{"formula": "As1 Gd1 O1 Zn1", "sg": "P4/nmm, No. 129", "xc": "r2SCAN meta-GGA", "principal component of the electric field gradient at the gadolinium site [×10²¹ V/m²]": 15.7, "EFG asymmetry (Gd)": 0.00, "size of the Gd NMR quadrupolar coupling CQ [MHz]": 483, "position of the highest-frequency peak in the gadolinium NQR spectrum [MHz]": 242, "principal component of the electric field gradient at the zinc site [×10²¹ V/m²]": -0.86, "EFG asymmetry (Zn)": 0.00}
{"formula": "LiAlOS", "sg": "Pmc21", "xc": "r2SCAN meta-GGA", "principal component of the electric field gradient at the sulfur site [×10²¹ V/m²]": -5.08, "EFG asymmetry (S)": 0.62, "size of the S NMR quadrupolar coupling CQ [MHz]": 8.52, "position of the highest-frequency peak in the sulfur NQR spectrum [MHz]": 4.52}
{"formula": "YBiOS2", "sg": "P4/nmm", "xc": "r²SCAN+rVV10", "principal component of the electric field gradient at the yttrium site [×10²¹ V/m²]": 8.62, "EFG asymmetry (Y)": 0.00, "principal component of the electric field gradient at the bismuth site [×10²¹ V/m²]": -49.0, "EFG asymmetry (Bi)": 0.00, "size of the Bi NMR quadrupolar coupling CQ [MHz]": 500, "position of the highest-frequency peak in the bismuth NQR spectrum [MHz]": 83.4}
{"formula": "Ca1 Cu3 Pt2", "sg": "P6/mmm, No. 191", "xc": "r2SCAN meta-GGA", "principal component of the electric field gradient at the calcium site [×10²¹ V/m²]": 5.34, "EFG asymmetry (Ca)": 0.00, "size of the Ca NMR quadrupolar coupling CQ [MHz]": 5.27, "position of the highest-frequency peak in the calcium NQR spectrum [MHz]": 1.13, "principal component of the electric field gradient at the copper site [×10²¹ V/m²]": 4.94, "EFG asymmetry (Cu)": 0.10}
{"formula": "Cr1 Cs1 P2 S1 Se6", "sg": "C2, No. 5", "xc": "r²SCAN+rVV10", "principal component of the electric field gradient at the cesium site [×10²¹ V/m²]": 6.98, "EFG asymmetry (Cs)": 0.57, "size of the Cs NMR quadrupolar coupling CQ [MHz]": 0.579, "position of the highest-frequency peak in the cesium NQR spectrum [MHz]": 0.120, "principal component of the electric field gradient at the chromium site [×10²¹ V/m²]": -0.52, "EFG asymmetry (Cr)": 0.05}
{"formula": "Au1 Bi1 Pd4", "sg": "C2/m, No. 12", "xc": "r2SCAN meta-GGA", "principal component of the electric field gradient at the bismuth site [×10²¹ V/m²]": 27.2, "EFG asymmetry (Bi)": 0.18, "size of the Bi NMR quadrupolar coupling CQ [MHz]": 277, "position of the highest-frequency peak in the bismuth NQR spectrum [MHz]": 46.1}
{"formula": "Al4 Mn1 Se8 Zn1", "sg": "P-4, No. 81", "xc": "r²SCAN+rVV10", "principal component of the electric field gradient at the zinc site [×10²¹ V/m²]": 0.97, "EFG asymmetry (Zn)": 0.00, "size of the Zn NMR quadrupolar coupling CQ [MHz]": 2.87, "position of the highest-frequency peak in the zinc NQR spectrum [MHz]": 0.862, "principal component of the electric field gradient at the manganese site [×10²¹ V/m²]": 0.83, "EFG asymmetry (Mn)": 0.01}
{"formula": "SnVSe4", "sg": "C2/m", "xc": "r²SCAN+rVV10", "principal component of the electric field gradient at the tin site [×10²¹ V/m²]": 2.66, "EFG asymmetry (Sn)": 0.62, "principal component of the electric field gradient at the vanadium site [×10²¹ V/m²]": -4.18, "EFG asymmetry (V)": 0.25, "size of the V NMR quadrupolar coupling CQ [MHz]": 5.26, "position of the highest-frequency peak in the vanadium NQR spectrum [MHz]": 1.12}
{"formula": "Ag2 Cu9 La1", "sg": "R-3m, No. 166", "xc": "r2SCAN meta-GGA", "principal component of the electric field gradient at the lanthanum site [×10²¹ V/m²]": 2.31, "EFG asymmetry (La)": 0.00, "size of the La NMR quadrupolar coupling CQ [MHz]": 11.5, "position of the highest-frequency peak in the lanthanum NQR spectrum [MHz]": 2.47, "principal component of the electric field gradient at the silver site [×10²¹ V/m²]": 1.03, "EFG asymmetry (Ag)": 0.00}
{"formula": "Al1 Zn2 Zr3", "sg": "Cmmm, No. 65", "xc": "r2SCAN meta-GGA", "principal component of the electric field gradient at the zinc site [×10²¹ V/m²]": -0.77, "EFG asymmetry (Zn)": 0.09, "size of the Zn NMR quadrupolar coupling CQ [MHz]": 2.26, "position of the highest-frequency peak in the zinc NQR spectrum [MHz]": 0.676, "principal component of the electric field gradient at the aluminum site [×10²¹ V/m²]": 0.97, "EFG asymmetry (Al)": 0.40}
{"formula": "Cu2 Pd1 Rh1 Sc4", "sg": "R-3m, No. 166", "xc": "r2SCAN meta-GGA", "principal component of the electric field gradient at the rhodium site [×10²¹ V/m²]": 0.86, "EFG asymmetry (Rh)": 0.00, "principal component of the electric field gradient at the copper site [×10²¹ V/m²]": -0.12, "EFG asymmetry (Cu)": 0.00, "size of the Cu NMR quadrupolar coupling CQ [MHz]": 0.641, "position of the highest-frequency peak in the copper NQR spectrum [MHz]": 0.320}
{"formula": "As1 P2 Sc6 Se3", "sg": "C2/m, No. 12", "xc": "r2SCAN meta-GGA", "principal component of the electric field gradient at the arsenic site [×10²¹ V/m²]": 0.52, "EFG asymmetry (As)": 0.60, "size of the As NMR quadrupolar coupling CQ [MHz]": 3.92, "position of the highest-frequency peak in the arsenic NQR spectrum [MHz]": 2.07, "principal component of the electric field gradient at the phosphorus site [×10²¹ V/m²]": -0.13, "EFG asymmetry (P)": 0.96}